Computed values

When monoclinic Cu3GeO4 (C2/m) (temperature: 300) is calculated with r2SCAN, the four-phonon contribution to the total scattering rate of heat-carrying phonons at 300 K (BTE, r2SCAN) is 10.0 % and the phonon mean free path at which the normalized cumulative κ_L reaches 0.5 (BTE with r2SCAN, T = 300 K) is 110.0 nm.